Calculated properties

With DFT (LDA), we obtain for rock-salt titanium nitride a unit cell volume (8 atoms) of 72.61 Å³.
Calculations on Zr₃S in Cmcm with DFT-r2SCAN yield a unit cell volume of 313.0 Å³, a number of formula units Z of 4 and a volume per atom of 19.56 Å³.
With SevenNet-l3i5 (machine-learned potential), we obtain for SrAuAs in P6̄m2 a unit cell volume (Z = 1) of 77.44 Å³.
Calculations on γ-bismuth tungstate with vdW-DF-cx yield a unit cell volume (36 atoms) of 483.8 Å³.
Calculations on LiAgAl2Se4 in I-42m with DFT-PBEsol yield a unit cell volume of 372.1 Å³ and a number of atoms in the cell of 16.
With DFT-PBEsol, we obtain for Au₂InBS₄ in I4̄ a unit cell volume (Z = 2) of 309.4 Å³ and a volume per atom of 19.34 Å³.
With r2SCANh, we obtain for Ba₁₆SbP₇O₂₄N₈ in Cm a unit cell volume of 1833 Å³ and a number of atoms in the cell of 112.
Calculations on ordered In₀.₇₅Ga₀.₂₅As₀.₇₅Sb₀.₂₅ in Pm with SOGGA yield a unit cell volume of 224.3 Å³ and a number of atoms in the cell of 8.
With DFT (LDA), we obtain for BaSrTi2O6 in P4/mmm a unit cell volume (10 atoms) of 119.3 Å³.
With rVV10, we obtain for C₁₀H₆As₄S₄ in Fmmm a unit cell volume of 1564 Å³, a number of formula units Z of 4 and a volume per atom of 16.29 Å³.
With DFT-r2SCAN, we obtain for Au₃Zn₁₃ in Amm2 a unit cell volume of 472.6 Å³ and a number of formula units Z of 2.
With DFT-r2SCAN, we obtain for Ba₂SnTiO₆ in Fm3̄m a unit cell volume of 537.8 Å³, a number of atoms in the cell of 40 and a volume per atom of 13.45 Å³.